Simulation summary

- mercuric cyanamide (HgCN2) in No. 14: hybrid DFT (HSE06) onset of strong absorption (10 per μm) 4.094 eV, reflectance at 589 nm 13.86 %, refractive index at 589 nm 2.186, extinction coefficient at 589 nm 0.000, refractive index at 193 nm 2.135, extinction coefficient at 193 nm 0.673